{"formula": "Sr3LaCo2O8", "sg": "Cm", "xc": "r2SCAN+U", "volume of the unit cell [Å³]": 363.7, "number of atoms in the cell": 28}
{"formula": "ordered CuInS0.5Te1.5", "sg": "C2", "xc": "optB88-vdW", "cell volume [Å³]": 469.0, "number of atoms in the cell": 16}
{"formula": "C15 CaAl2", "xc": "LDA", "cell volume (Z = 8) [Å³]": 485.8}
{"formula": "La4CuAu2As8", "sg": "P2", "xc": "r2SCAN", "volume of the unit cell [Å³]": 352.5, "number of formula units Z": 1}
{"formula": "Co14NiPt", "sg": "Amm2", "xc": "r2SCAN", "unit-cell volume [Å³]": 352.0, "number of formula units Z": 2}
{"formula": "HfTi3N2", "sg": "P4mm", "xc": "HSE06", "volume of the conventional unit cell [Å³]": 77.40, "number of formula units Z": 1, "volume per atom [Å³]": 12.90}
{"formula": "SrAgGa", "sg": "P-6m2", "xc": "r2SCAN", "unit cell volume (3 atoms) [Å³]": 77.25}
{"formula": "La2CrPdAs2O2", "sg": "P-4m2", "xc": "r2SCAN", "unit-cell volume (Z = 1) [Å³]": 149.8}
{"formula": "In4SbSe3", "sg": "I4/mmm", "xc": "PBEsol", "volume of the unit cell [Å³]": 402.3, "number of atoms in the cell": 16}
{"formula": "scandium orthotantalate", "sg": "Pc", "xc": "PBE", "cell volume (12 atoms) [Å³]": 133.9}
{"formula": "Sc3Au2Al2Zn2", "sg": "Cm", "xc": "MACE-MPA-0 (machine-learned potential)", "unit-cell volume [Å³]": 330.0, "number of formula units Z": 2, "volume per atom [Å³]": 18.33}
{"formula": "CrGe2", "sg": "I4/mmm", "xc": "r2SCAN", "cell volume [Å³]": 81.66, "number of atoms in the cell": 6}
{"formula": "TiTaSi2", "sg": "Immm", "xc": "MACE-MPA-0 (machine-learned potential)", "volume of the conventional unit cell (8 atoms) [Å³]": 120.8}
{"formula": "YThRu4", "sg": "F-43m", "xc": "r2SCAN", "cell volume (24 atoms) [Å³]": 435.6}
{"formula": "BaHf2As2", "sg": "I4/mmm", "xc": "r2SCAN", "unit cell volume [Å³]": 260.0, "number of atoms in the cell": 10}
{"formula": "Au2Cu2AlIn3Te8", "sg": "C2", "xc": "PET-OMat-S (machine-learned potential)", "volume of the conventional unit cell [Å³]": 1022, "number of formula units Z": 2}
{"formula": "Y3Co", "sg": "Pnma", "xc": "r2SCAN", "conventional cell volume (Z = 4) [Å³]": 422.6, "volume per atom [Å³]": 26.41}
{"formula": "Al3Si", "sg": "Pm-3m", "xc": "r2SCAN+rVV10", "unit cell volume (Z = 1) [Å³]": 61.04}
{"formula": "Co7Rh", "sg": "I4/mmm", "xc": "PBEsol", "remark": "doubtful: it relaxed to a cell whose proportions differ from the given one's by over 8%", "unit cell volume [Å³]": 176.9, "number of atoms in the cell": 16}
{"formula": "ScAu2O4", "sg": "I41/a", "xc": "SevenNet-l3i5 (machine-learned potential)", "cell volume (Z = 4) [Å³]": 343.6}
{"formula": "LN-type zinc tin trioxide", "xc": "PBEsol+D3(BJ)", "unit-cell volume (hexagonal axes, Z = 6) [Å³]": 334.3}
{"formula": "KAuC2", "sg": "C2/m", "xc": "GAM", "cell volume (8 atoms) [Å³]": 196.8}
{"formula": "monoclinic MnSb2S4", "xc": "r2SCAN+rVV10", "unit-cell volume (28 atoms) [Å³]": 706.7}
{"formula": "Gd6Ga2CO", "sg": "Fm-3m", "xc": "PBEsol", "unit cell volume [Å³]": 869.3, "number of formula units Z": 4}
{"formula": "2H-niobium(IV) sulfide", "xc": "r2SCAN+rVV10", "volume of the unit cell (Z = 2) [Å³]": 118.3}
{"formula": "YGaCu2Te4", "sg": "P2/m", "xc": "optPBE-vdW", "cell volume [Å³]": 224.7, "number of formula units Z": 1}
{"formula": "Cu2RhIn", "sg": "P4/mmm", "xc": "r2SCAN", "unit cell volume [Å³]": 56.72, "number of formula units Z": 1}
{"formula": "NaZnF3", "sg": "Pm-3m", "xc": "SevenNet-l3i5 (machine-learned potential)", "cell volume V (5 atoms) [Å³]": 66.72}
{"formula": "In2GaAs3", "sg": "P3m1", "xc": "PBE", "cell volume [Å³]": 166.3, "number of formula units Z": 1}
{"formula": "Co6ZnGaSn4", "sg": "P6/mmm", "xc": "HSE06", "remark": "doubtful", "unit cell volume [Å³]": 206.5, "number of atoms in the cell": 12}
{"formula": "FeCo2NiB2", "sg": "Fmm2", "xc": "PET-OMat-S (machine-learned potential)", "unit cell volume (Z = 4) [Å³]": 211.0}
{"formula": "MnAl2S2Se2", "sg": "P1", "xc": "HSE06", "cell volume (7 atoms) [Å³]": 166.5}